DFT results

| Compound | Symmetry | System | Theory | Fe isomer shift relative to α-Fe [mm/s] | Quadrupole splitting (QS) at the Fe site [mm/s] | EFG Vzz (Fe) [×10²¹ V/m²] | Asymmetry parameter of the electric field gradient at Fe |
|---|---|---|---|---|---|---|---|
| FeCoAl12 | Amm2 | 57Fe Mössbauer spectrum | DFT-r2SCAN | 0.16 | 0.40 | 2.31 | 0.43 |